{"compound": "AlGaSb2", "space_group": "No. 115", "method": "DFT (LDA)", "volume of the conventional unit cell (4 atoms) [Å³]": 112.1}
{"compound": "zinc-blende BeSe", "space_group": "F-43m", "method": "DFT-PBEsol", "cell volume V (8 atoms) [Å³]": 134.9, "volume per atom [Å³]": 16.86}